Calculated properties

Compound, Symmetry, Theory, Lowest antisite pair formation energy [eV]
Fe11Ru5, P4/mmm, r²SCAN, -0.03